rhombohedral Sc$_{3}$TiNi$_{8}$ (space group R3m, No. 160) / DFT (r2SCAN) / optical absorption per unit volume of a small spherical particle in water between 400 and 700 nm 16 μm²/μm³ / optical absorption per unit volume of a small spherical particle in water between 700 and 1350 nm 2.9 μm²/μm³
GaAl4PAs4 (space group Imm2), (100) surface, 8.0 Å film / DFT-PBEsol / surface ionization potential (IP) 5.39 eV
trigonal ordered MgTe$_{0.8}$S$_{0.2}$ (space group P3m1, No. 156) / r²SCAN+rVV10 and r²SCAN / elastic stiffness C11 59.8 GPa / elastic stiffness C12 33.1 GPa / elastic stiffness C13 29.1 GPa / elastic stiffness C33 66.3 GPa / elastic stiffness C44 11.5 GPa / elastic stiffness C14 -0.5 GPa
ZnSe2O5 (space group Pbcn) / DFT (r2SCAN) / average linear CTE at 100 K 5.7 10⁻⁶/K / average linear CTE at 200 K 9.0 10⁻⁶/K / average linear CTE at 300 K 10.5 10⁻⁶/K / average linear CTE at 400 K 11.3 10⁻⁶/K / average linear CTE at 500 K 11.7 10⁻⁶/K / average linear CTE at 700 K 12.1 10⁻⁶/K
orthorhombic BaLi$_{2}$AlS$_{4}$ (space group I222, No. 23) / DFT-PBEsol (remark: doubtful) / ab-plane electron-phonon resistivity at 300 K 296.6 μΩ-cm / phonon-limited electrical resistivity ρ$_{c}$ at 300 K 619.4 μΩ-cm / electron-phonon coupling parameter 1.290 / electronic mean free path at T = 300 K 1.402 nm
monoclinic Sb$_{4}$O$_{5}$Br$_{2}$ (space group P2$_{1}$/c, No. 14) / r²SCAN shifted to the HSE06 gap / RI (long-wavelength limit) 2.20 / electronic part of the relative permittivity (ε$_{el}$) 4.84 / index of refraction at 589 nm 2.31 / double refraction at long wavelengths 0.110 / birefringence at 589 nm 0.136 / constringence 15
orthorhombic AgAuSe (space group Cmcm, No. 63) / DFT (r2SCAN) / shear modulus 10.7 GPa / elastic modulus (E) 29.1 GPa / Poisson's ratio (μ) 0.36 / ρ$_{calc}$ 8.92 g/cm³ / bulk modulus (K) 31.1 GPa / A$_{U}$ 0.91
hexagonal CuNb$_{3}$Se$_{6}$ (space group P6$_{3}$/mcm, No. 193) / DFT (r2SCAN) / compression modulus 70 GPa
Fe(100)/BaZrO$_{3}$(100) stack / r²SCAN+rVV10 (remark: this method failed a lab check: work of separation) / work of separation W$_{sep}$ 2.35 J/m2
trigonal Ti$_{8}$Ga$_{2}$C$_{3}$N$_{3}$ (space group P-3m1, No. 164) / DFT (r2SCAN) / nearest-neighbour Ti–C distance 2.05 Å / nearest-neighbour Ti–N distance 2.07 Å / nearest-neighbour Ti–Ga distance 2.78 Å
tetragonal BaAgZnBi$_{2}$ (space group I-4m2, No. 119) / r²SCAN+rVV10 / optical absorption per unit volume of a small spherical particle in water between 400 and 700 nm 12 μm²/μm³ / optical absorption per unit volume of a small spherical particle in water between 700 and 1350 nm 7.4 μm²/μm³
tetragonal Mg$_{2}$HfZr$_{2}$ (space group I4/mmm, No. 139) / DFT (r2SCAN) / atomic volume 22.6 Å^3/atom